Ba$_{6}$BiP$_{3}$ [#11] / HSE06 + spin-orbit coupling / undoped Seebeck coefficient with scattering by density of states (600 K) -138 μV/K / undoped Seebeck coefficient with scattering by density of states (900 K) 63 μV/K
RuRh2Zn [P4/mmm] / HSE06 (remark: doubtful: it includes the strain energy of another functional's geometry) / formation energy -0.21 eV/atom